## monoclinic PdPtTe$_{2}$Se$_{2}$ in P2$_{1}$/c, (010)-oriented surface, 16.3 Å film
r2SCAN meta-GGA results
electron work function: 5.01 eV

## GeNb4Se8 in P63mc
r2SCAN+rVV10 results
ρ: 5.86 g/cm³
energy relative to competing phases: 43 meV/atom
cohesive energy (E$_{coh}$): 4.95 eV/atom
total DOS at the Fermi energy: 0.43 per eV per atom

## Ti3Ta3N in Fd-3m
r2SCAN meta-GGA results
electronic density of states N(E$_{F}$) with SO coupling: 0.93 per eV per atom
E$_{coh}$ with spin-orbit coupling: 6.20 eV/atom

## trigonal PbB$_{2}$F$_{8}$ in P-3m1
DFT-LDA results
remark: doubtful: it includes the strain energy of another functional's geometry
E$_{f}$: -2.92 eV/atom

## monoclinic AlCu$_{5}$ in C2/m
r2SCAN meta-GGA results
width of the photon-energy range with hyperbolic dispersion: 0.00 eV
mean imaginary part of the interband dielectric function from 800 to 2500 nm: 14

## tetragonal BaO$_{2}$ in I4/mmm
r2SCAN meta-GGA results
average QTAIM charge of Ba: 1.61 e
average QTAIM charge of O: -0.80 e

## Ca2N2S in C2/c
r2SCAN meta-GGA results
bulk modulus K: 64 GPa

## Ti2MoIr in P4/mmm
r2SCAN meta-GGA results
small-sphere absorption in water over the 400–700 nm range: 9.7 μm²/μm³
small-sphere absorption in water over the 700–1350 nm range: 4.0 μm²/μm³

## monoclinic Nd$_{2}$BC in C2/m
r2SCAN+rVV10 results
E$_{f}$: -0.41 eV/atom

## tetragonal Pd$_{5}$CrSe in P4/mmm
r2SCAN meta-GGA results
density of electronic states at ε$_{F}$: 0.81 per eV per atom

## CaNd2S2F4 in I4/mmm
HSE06 hybrid DFT results
remark: 4f levels left out
computed E$_{gap}$: 2.53 eV

## orthorhombic WVB$_{2}$ in Amm2
r2SCAN+rVV10 results
remark: doubtful: it includes the strain energy of another functional's geometry
E$_{f}$: -0.70 eV/atom

## trigonal CdBa$_{3}$Ge$_{2}$O$_{8}$ in P-3m1
r2SCAN meta-GGA results
average QTAIM charge of Ba: 1.61 e
average QTAIM charge of Cd: 1.38 e
average QTAIM charge of Ge: 2.39 e
average QTAIM charge of O: -1.37 e

## NaPrZn7Al in Pmm2
Meep, on r2SCAN results
extinction ratio of the wire grid at 365 nm: 24.2 dB
transmission of the wire grid at 365 nm: 67 %

## triclinic Fe$_{3}$Sr$_{4}$O$_{10}$ in P-1
r2SCAN+U results
electron density-of-states effective mass: 1.4 m_e
N$_{C}$ (300 K): 4.2e+19 cm^-3
spacing of the two lowest conduction bands in the spin channel of the CBM: 0.06 eV
energy of the opposite-spin conduction band minimum above the CBM: 0.81 eV
effective mass of a hole (m*$_{h}$): 1.3 m_e
effective hole mass for density of states calculations: 2.3 m_e

## pyroxene-type FeGeO$_{3}$, (001)-oriented surface, 10.0 Å film
r2SCAN+rVV10 results
remark: doubtful: the gap is so narrow that the bands may be crossed or inverted
computed E$_{gap}$: 0.11 eV

## Cu2ZnGeTe4 in I-42m
r2SCAN+rVV10 results
average phonon wavenumber: 132 cm^-1
θ$_{D}$ (from mean phonon frequency): 252 K
width of the widest forbidden frequency range between phonon bands: 18 cm^-1
ZPVE: 24.5 meV/atom
heat capacity per unit mass at constant volume and 298 K: 0.247 J g⁻¹ K⁻¹

## monoclinic Ta$_{2}$FeS$_{6}$ in Cm
r2SCAN+rVV10 results
E$_{exf}$ per unit area: 22.0 meV Å⁻²
exfoliation energy E$_{exf}$ (dispersion term omitted): 3.81 meV Å⁻²

## orthorhombic Y$_{3}$P in Pnma
r2SCAN+rVV10 results
average QTAIM atomic volume of Y: 24.8 Å3
average QTAIM atomic volume of P: 31.1 Å3

## cubic Ag$_{7}$Rh in Fm-3m
r2SCAN meta-GGA results
average QTAIM atomic volume of Rh: 17.9 Å3
average QTAIM atomic volume of Ag: 16.6 Å3

## anti-Ruddlesden–Popper Ba4As2O in I4/mmm
HSE06 hybrid DFT results
computed minimum direct energy gap: 1.23 eV

## monoclinic Sn$_{7}$Al$_{16}$HgO$_{32}$ in Pm, (010)-oriented surface
r2SCAN meta-GGA results
surface energy: 0.94 J/m^2

## monoclinic InZnAgTe$_{3}$ in Cm
r2SCAN+rVV10 results
C11: 79.5 GPa
C12: 28.9 GPa
C13: 34.1 GPa
C22: 71.0 GPa
C23: 37.3 GPa
C33: 68.2 GPa

## tetragonal Al$_{3}$Ag$_{3}$Co$_{2}$ in P4/mmm, at 7.5 GPa
SCAN+rVV10 results
density of states within about 0.2 eV of the Fermi energy: 0.328 states/eV per atom
spin polarization near the Fermi level: -11.03 %
maximum local spin moment: 1.153 μ_B